Calculated properties

| compound | symmetry | method | remark | κL anisotropy (max/min) at 300 K from the HSE06 phonon BTE | lowest directional lattice thermal conductivity at 300 K from the Boltzmann transport equation with HSE06 [W/m-K] | orientationally averaged κph at T = 300 K from the BTE with HSE06 force constants [W/m-K] | HSE06 mean lattice thermal conductivity κ_lat at 300 K including boundary scattering in 20 nm grains [W/m-K] |
|---|---|---|---|---|---|---|---|
| cubic Zr3Al3N | Fd-3m, no. 227 | Boltzmann equation in the hybrid HSE06 | without scattering by electrons; metallic, and in good metals electrons carry most of the heat; the lattice part leaves out scattering by electrons, so may be too high | 1.00 | 8.82 | 8.82 | 2.88 |